With DFT (r2SCAN), we obtain for tetragonal EuFe$_2$Si$_2$ (#139) a number of 3p electrons per silicon atom in filled states of 3.0 and an occupied Si 3p band center relative to the Fermi level of -3.15 eV. Calculations on monoclinic Ca$_3$Ag$_2$In$_4$ (#12) with DFT (r2SCAN) yield a volume-normalised absorption cross-section of a small spherical particle in water over 400–700 nm of 22 μm²/μm³ and a volume-normalised absorption cross-section of a small spherical particle in water over 700–1350 nm of 4.7 μm²/μm³. Calculations on electrons in Sr3LaTa3O12 (R3m) with HSE06+SOC yield a thermoelectric power (TEP) at 300 K with doping of 1e+18 per cubic centimetre of -530 uV/K, a thermoelectric power (TEP) at 300 K with doping of 1e+19 per cubic centimetre of -336 uV/K, a thermoelectric power (TEP) at 300 K with doping of 1e+20 per cubic centimetre of -171 uV/K and a thermoelectric power (TEP) at 300 K with doping of 1e+21 per cubic centimetre of -66 uV/K. Calculations on trigonal CsGeSbI$_6$ (#149) (at 3 GPa) with DFT-PBEsol yield a cell volume per atom of 39.3 Å³/atom. Calculations on CaYCuAg (F-43m) with DFT (r2SCAN) yield a volume-normalised absorption cross-section of a small spherical particle in water over 400–700 nm of 37 μm²/μm³ and a volume-normalised absorption cross-section of a small spherical particle in water over 700–1350 nm of 8.3 μm²/μm³. With DFT (r2SCAN), we obtain for monoclinic ScAuSb$_2$ (#8) (remark: metallic, and in good metals electrons carry most of the heat) a Pugh ratio (K/G) of 3.31, a longitudinal wave speed c$_L$ of 3.60 km s⁻¹, a transverse sound velocity of 1.67 km s⁻¹, an average speed of sound of 1.88 km s⁻¹, a Debye temperature (Θ$_D$) of 197 K and an amorphous limit of the lattice thermal conductivity of 0.48 W/(m K). Calculations on hexagonal HfTi$_2$Nb$_2$Sn$_2$B$_8$ (#187) with DFT (r2SCAN) yield an average surface energy γ$_{avg}$ of the Wulff particle of 0.58 J/m², a percentage of total facet area from the dominant form in the equilibrium morphology of 83 %, a Wulff shape flatness of 9.01, an elongation of the crystal's equilibrium form of 1 and a sphericity Ψ of the equilibrium particle shape of 0.46. With PET-OMAD-S (machine-learned potential), we obtain for tetragonal Ba$_2$MgCu$_3$P$_4$ (#115) a formation energy per atom of -0.64 eV per atom. Calculations on orthorhombic Ag$_7$O$_8$(NO$_3$) (#42) with DFT (r2SCAN) yield a N–O nearest-neighbor distance of 1.25 Å and an Ag–O nearest-neighbor distance of 2.05 Å. Calculations on an Au$_\text{Rh}$ center in cubic Y$_4$RhAl (#216) (1 in 4) with r2SCAN+SOC yield a mean density of states in a window of roughly ±0.4 eV centred on E$_F$ of 0.825 states/eV per atom. With DFT (r2SCAN), we obtain for hexagonal Hf$_3$IrAl$_3$Si$_2$ (#189) a unit-cell parameter a of 6.550 Å, a c-axis length of 3.983 Å, a density of 9.702 g/cc and a mean nearest-neighbour distance of 2.623 Å. With HSE06+SOC, we obtain for conduction electrons in rhombohedral Al$_2$SnO(BO$_3$)$_2$ (#155) a thermoelectric power (TEP) at 900 K with doping of 1e+18 per cubic centimetre of -786 uV/K, a thermoelectric power (TEP) at 900 K with doping of 1e+19 per cubic centimetre of -588 uV/K, a thermoelectric power (TEP) at 900 K with doping of 1e+20 per cubic centimetre of -389 uV/K and a thermoelectric power (TEP) at 900 K with doping of 1e+21 per cubic centimetre of -190 uV/K. With DFT (r2SCAN), we obtain for La9InGe3S21 (R3) a conduction-band effective mass of 1.10 m₀. Calculations on rhombohedral SrIrZnGa (#160) with DFT (r2SCAN) yield a volume-normalised absorption cross-section of a small spherical particle in water over 400–700 nm of 21 μm²/μm³ and a volume-normalised absorption cross-section of a small spherical particle in water over 700–1350 nm of 6.6 μm²/μm³. With r2SCAN+rVV10 with HSE06 band edges, we obtain for the SiC(110) (F-43m)/Cu$_3$TaTe$_4$(110) (P-43m) interface a valence band step from Cu$_3$TaTe$_4$ to SiC of -1.01 eV and a conduction band step from Cu$_3$TaTe$_4$ to SiC of -0.42 eV. With DFT (r2SCAN), we obtain for monoclinic Ca$_2$MnN$_3$ (#15) an elastic constant C$_{46}$ of -7.4 GPa. With DFT (r2SCAN), we obtain for orthorhombic Y$_2$NiAlSi (#44) a number of 3p electrons per silicon atom in filled states of 3.1 and an occupied Si 3p band center relative to the Fermi level of -2.98 eV. With DFT (r2SCAN), we obtain for orthorhombic Nb$_3$VRu$_2$ (#65) an ε$_2$ at 0.5 eV excluding the intraband (Drude) term of 66, an ε$_2$ at 0.75 eV excluding the intraband (Drude) term of 60, an ε$_2$ at 1 eV excluding the intraband (Drude) term of 54, an ε$_2$ at 1.25 eV excluding the intraband (Drude) term of 53, an ε$_2$ at 1.5 eV excluding the intraband (Drude) term of 43 and an ε$_2$ at 2 eV excluding the intraband (Drude) term of 38. With DFT (r2SCAN), we obtain for tetragonal RhAuAl$_2$ (#123) a main component V$_{zz}$ of the EFG tensor at Rh of 2.79 ×10²¹ V/m², a Rh-site field-gradient asymmetry parameter of 0.00, a main component V$_{zz}$ of the EFG tensor at Al of 0.30 ×10²¹ V/m², an Al-site field-gradient asymmetry parameter of 0.00, an absolute value of the nuclear quadrupole coupling constant of aluminum of 1.07 MHz and a frequency of the uppermost Al NQR line of 0.320 MHz. Calculations on rhombohedral TaIrRhAl (#160) with N12 yield a calculated band gap of 0.00 eV. With r2SCAN+U+rVV10, we obtain for triclinic CsPb$_2$MnBr$_8$ (#2) a J$_s$ of 0.12 T and a spin polarization ratio at the Fermi level of 100 %. Calculations on monoclinic La$_2$O$_2$(CO$_3$) (#15) (at 300 K) with DFT (r2SCAN) yield a third- to second-order force ratio F$_3$/F$_2$ in percent at classical thermal displacements of 13. Calculations on Cd2Zn4SeS5 (P1) (+3% uniaxial strain along [001], other dimensions held) with DFT (r2SCAN) (remark: without LO-TO splitting) yield a highest-frequency Γ mode without LO–TO splitting of 310 cm-1. Calculations on trigonal NaBaNpBr$_6$ (#163) with r2SCAN+rVV10 shifted to the HSE06 gap yield a direct absorption onset at α = 1 μm⁻¹ of 4.90 eV, a calculated excess of the optical onset over the energy gap of 1.14 eV, a direct absorption onset at α = 10 μm⁻¹ of 5.06 eV, a linear absorption coefficient (direct transitions, 589 nm) of 0.00 per μm and an ideal solar cell efficiency for a 0.5 μm thick absorber with direct absorption only of 0.0 %. With r2SCAN+rVV10 shifted to the HSE06 gap, we obtain for tetragonal ordered LiIn$_{0.5}$Al$_{0.5}$Te$_2$ (#82) a calculated excess of the optical onset over the energy gap of 0.24 eV, a direct absorption onset at α = 10 μm⁻¹ of 3.04 eV, a linear absorption coefficient (direct transitions, 589 nm) of 0.00 per μm and an ideal solar cell efficiency for a 0.5 μm thick absorber with direct absorption only of 6.6 %. With r2SCAN+SOC, we obtain for conduction electrons in orthorhombic BaCaMgP$_2$ (#36) a peak thermoelectric power factor per relaxation time at 300 K of 4.6 ×10¹⁰ W/(m K² s), a peak thermoelectric power factor per relaxation time at 600 K of 15 ×10¹⁰ W/(m K² s) and a peak thermoelectric power factor per relaxation time at 900 K of 30 ×10¹⁰ W/(m K² s). With DFT (r2SCAN), we obtain for cubic CoCu$_4$In (#216) (remark: not the ground state; doubtful) a lowest zone-centre optic mode frequency (negative when imaginary) of 42.78 cm-1. With DFT (r2SCAN), we obtain for tetragonal Zr$_2$TiNi$_4$Sb$_4$ (#121) (at 600 K) a lattice thermal conductivity along the a axis within a single 100 nm grain of 2.9 W/(m K), a lattice thermal conductivity along the b axis within a single 100 nm grain of 2.9 W/(m K) and a single-grain lattice thermal conductivity κ$_l$ (c axis, 100 nm grain) of 2.6 W/(m K). Calculations on orthorhombic CrTiCl$_5$ (#71) with r2SCAN+rVV10 (remark: doubtful: it includes the strain energy of another functional's geometry) yield a formation energy per atom of -1.56 eV per atom. Calculations on orthorhombic HfAuSi (#63) with DFT (r2SCAN) yield a Si–Si nearest-neighbor distance of 2.34 Å, an Au–Si nearest-neighbor distance of 2.48 Å and a Hf–Si nearest-neighbor distance of 2.71 Å. Calculations on monoclinic PdRhSe$_4$ (#10) with r2SCAN+rVV10 yield a density of states at the Fermi level of 0.27 per eV per atom. Calculations on a slab cut parallel to the (010) plane of Hf$_3$Pt$_2$PdZnIn$_2$ (about 13 Å thick ({10-10} on the underlying hexagonal axes), with Tl for the outermost In) with hybrid DFT (HSE06) yield a mean density of states in a window of roughly ±0.2 eV centred on E$_F$ of 0.480 states/eV per atom.